{"formula": "tetragonal SrCa2Zn3", "sg": "P4/mmm", "xc": "DFT-r2SCAN", "ε_2 at 0.5 eV excluding the intraband (Drude) term": 64, "ε_2 at 0.75 eV excluding the intraband (Drude) term": 24, "ε_2 at 1 eV excluding the intraband (Drude) term": 12, "ε_2 at 1.25 eV excluding the intraband (Drude) term": 7.2, "ε_2 at 1.5 eV excluding the intraband (Drude) term": 5.8, "ε_2 at 2 eV excluding the intraband (Drude) term": 11}
{"formula": "monoclinic MoF4", "sg": "P2_1/c", "xc": "r2SCAN+U+rVV10", "mass per unit volume [g/cc]": 4.43, "decomposition energy (negative if stable) [meV/atom]": 48}
{"formula": "tetragonal TiWMn2", "sg": "P4/mmm", "xc": "DFT-r2SCAN", "avg. Bader vol. (Ti) [Å3]": 9.2, "avg. Bader vol. (W) [Å3]": 16.7, "avg. Bader vol. (Mn) [Å3]": 13.1}
{"formula": "orthorhombic BaPtInSn2", "sg": "Imm2", "xc": "DFT-r2SCAN", "Fermi-level density of states g(E_F) in the presence of SOC [per eV per atom]": 0.42}
{"formula": "In2GaAl2As5", "sg": "I-4m2", "case": "on the lattice of In2GaAl2Sb5", "xc": "DFT-r2SCAN", "mean NN distance [Å]": 2.721, "⟨d_NN⟩ (As site, 4-fold coordination) [Å]": 2.739}
{"formula": "CaSrSi", "sg": "F-43m", "xc": "DFT-PBEsol", "lowest q = 0 optical phonon frequency ν_opt (minus sign if imaginary) [cm⁻¹]": 155.6, "mean κ_lat (T = 300 K) [W/(m·K)]": 4.948, "average κ_L at 300 K (isotopically pure) [W/(m·K)]": 4.977}
{"formula": "cubic MnCo3C", "sg": "Pm-3m", "xc": "DFT-r2SCAN", "number of electrons in occupied 3d states per Mn atom": 5.6, "occupied Mn 3d band centre relative to E_F [eV]": -2.32, "number of electrons in occupied 3d states per Co atom": 7.7, "occupied Co 3d band centre relative to E_F [eV]": -2.09, "number of electrons in occupied 2p states per C atom": 3.5, "occupied C 2p band centre relative to E_F [eV]": -5.59}
{"formula": "tetragonal Na2Sr2Zn", "sg": "I4/mmm", "xc": "DFT-r2SCAN", "Re(ε) at 633 nm": -9.1, "imaginary relative permittivity (2nk) at 633 nm": 4.3}
{"formula": "Sr6YCr(BO3)6", "sg": "R-3", "xc": "r2SCAN+U", "hole effective density of states (Nv) at 300 K [per cm³]": 1.1e+21, "spacing between the uppermost valence band and the next one of like spin [eV]": 0.00, "energy distance to the opposite-spin VBM [eV]": 0.48}
{"formula": "monoclinic CaNb2O6", "sg": "C2/m", "xc": "PET-MAD-S 1.6+D3(BJ) (machine-learned potential)", "Debye temperature Θ_D from the average sound velocity [K]": 463.7}
{"formula": "Ag2BiSbSe4", "sg": "Imma", "case": "Sr on Ag's site, site 4a at 0 0 0, in the growth that favours it most", "xc": "r2SCAN with HSE06 band edges", "remark": "further charges may be stable", "defect formation energy ΔH_D,q (q = +1, E_F = E_V) [eV]": 0.21, "defect formation energy ΔH_D,q (q = 0, E_F = E_V) [eV]": 0.87}
{"formula": "monoclinic NiSc2B4O10", "sg": "P2_1/c", "xc": "r2SCAN+U shifted to the HSE06 gap", "index of refraction along b at a wavelength of 589 nm": 1.88, "real part of the refractive index at 589 nm with the electric field 28° off the a axis": 1.90, "n (λ = 589 nm, E at 29° to c)": 1.93}
{"formula": "monoclinic Al4SbAs3", "sg": "P2_1", "xc": "HISS", "remark": "without LO-TO splitting", "highest optical phonon frequency at Γ [cm⁻¹]": 368}
{"formula": "triclinic C21H14ClNO", "sg": "P-1", "xc": "DFT-HSE06", "calculated bandgap energy [eV]": 3.4}
{"formula": "triclinic TlBaLaSc2Se2S4", "sg": "P-1", "xc": "DFT-HSE06", "calculated minimum direct band gap [eV]": 2.24}
{"formula": "Ba2PdAu", "sg": "P4/mmm", "xc": "DFT-r2SCAN", "number of electrons in occupied 5p states per Ba atom": 6.0, "occupied Ba 5p band centre relative to E_F [eV]": -14.19, "number of electrons in occupied 4d states per Pd atom": 9.7, "occupied Pd 4d band centre relative to E_F [eV]": -2.48, "number of electrons in occupied 5d states per Au atom": 9.8, "occupied Au 5d band centre relative to E_F [eV]": -4.74}